Computed values

CaScIrO6 (P-31c, no. 163) / DFT-r2SCAN / √⟨u_c²⟩ of O at 298 K 0.102 Å / root-mean-square displacement of oxygen perpendicular to the c axis at 298 K 0.091 Å
Sr7CaPd2O12 (R32, no. 155) / DFT-r2SCAN / √⟨u_c²⟩ of O at 298 K 0.078 Å / root-mean-square displacement of oxygen perpendicular to the c axis at 298 K 0.085 Å